r²SCAN gives the (101) Li$_{2}$CuNbS$_{4}$ surface [I$\bar{4}$, tetragonal] a surface energy σ of 0.37 J m⁻².

r²SCAN predicts that the (110) Li$_{2}$PtSb surface [F$\bar{4}$3m, cubic] (Li$_{2}$PtSb-terminated, with Li$_{2}$PtSb beneath) has a surface energy σ of 0.73 J m⁻².

r²SCAN+rVV10 gives the (01$\bar{1}$3) Ba$_{3}$Se$_{2}$S surface [P$\bar{3}$m1, trigonal] a surface energy σ of 0.60 J m⁻².

HSE06 gives the (110) SrCu$_{3}$Ge$_{2}$ surface [C2/m, monoclinic] (d$_{slab}$ = 7.8 Å) (remark: doubtful: it includes the strain energy of another functional's geometry) a surface energy σ of 1.01 J m⁻².

r²SCAN+U gives the (011) Co$_{3}$(BO$_{3}$)$_{2}$ kotoite surface (O-terminated, with CoO beneath) a surface energy σ of 0.66 J m⁻².

r²SCAN+SOC gives the (10$\bar{1}$0) Hf$_{2}$Zr$_{3}$N$_{4}$ surface [P$\bar{3}$m1, trigonal] (d$_{slab}$ = 8.3 Å) (remark: doubtful: it includes the strain energy of another functional's geometry) a surface energy σ of 2.50 J m⁻².

r²SCAN+rVV10 gives the (001) surface of CsNbWO5F2 [P21] a surface energy σ of 0.39 J m⁻².

r²SCAN predicts that the (105) Y$_{3}$BiTe$_{2}$ surface [Immm, orthorhombic] has a surface energy σ of 0.56 J m⁻².

PET-MAD-S 1.6 (machine-learned potential) gives the (110) surface of LiI [Fm-3m] (8.4 Å film) a surface energy σ of 0.20 J m⁻².

r²SCAN predicts that the (011) La$_{3}$SbN$_{2}$ surface [Pmmn, orthorhombic] (Sb-terminated, with 2 La beneath) has a surface energy σ of 0.93 J m⁻².

r²SCAN predicts that the (001) Mn$_{3}$Si surface [Pmmn, orthorhombic] (terminated by 2 Mn, with Si beneath) has a surface energy σ of 1.62 J m⁻².

r²SCAN+U gives the (100) surface of ZnNi3O4 [Pm-3m] a surface energy σ of 1.06 J m⁻².